First-principles data

Task: estimate the r²SCAN result for mercury in copper at 650 K.
Answer: free energy of segregation to grain boundaries -0.519 eV, segregation energy at the deepest site -0.887 eV and volume added per dissolved atom 9.758 Å³

Task: estimate the r²SCAN result for tungsten in rhodium at 600 K.
Answer: free energy of segregation to grain boundaries -0.170 eV, segregation energy at the deepest site -0.182 eV and volume added per dissolved atom 1.832 Å³